DFT results

Formula & Space group & System & Method & Remark & Result \\
\hline
rhombohedral Ba1 O3 Si1 & R$\bar{3}$m & (0001)-plane biaxial strain: +0.75% & r²SCAN & - & computed smallest direct gap 4.336 eV \\
PdPtSn4 & P4/mmm & - & r²SCAN & - & formation energy -0.39 eV/atom \\
monoclinic F7 Sc1 Sn1 & P2$_1$/c & - & HSE06 & - & computed least direct gap 7.68 eV; computed band gap with spin-orbit coupling 7.67 eV; computed least direct gap with spin-orbit coupling 7.67 eV \\
orthorhombic B4 Mn3 & Immm & (100) surface plane, 7.3 Å thick layer & PBEsol & - & surface energy 3.41 J/m2 \\
tetragonal Fe2 Ni9 Ti1 & P4/mmm & - & r²SCAN & - & width of hyperbolic range 0.00 eV; mean interband ε2 from 800 to 2500 nm 55 \\
Sr2In2Bi2As & C2/m & - & r²SCAN & - & density of states within about 0.4 eV of the Fermi level 0.303 states/eV per atom \\
amorphous Pb36Zr34Al30 oxide & - & - & r2SCAN+rVV10 & a learned potential made the glass & electronic dielectric constant 4.39; static dielectric constant 19.2 \\
ScZrRuZn & P4mm & - & r²SCAN & - & field gradient Vzz (Zn) 1.51 ×10²¹ V/m²; field gradient's asymmetry (Zn) 0.00; quadrupole coupling size (Zn) 4.45 MHz; highest NQR line (Zn) 1.33 MHz \\